We ran r²SCAN on TiPtAl2 (P4/mmm) and found that its unit-cell volume (Z = 1) is 60.87 Å³.

We ran PBE on AlB2-type MnB2 (P6/mmm) and found that its unit-cell volume is 22.98 Å³ and its number of formula units Z is 1.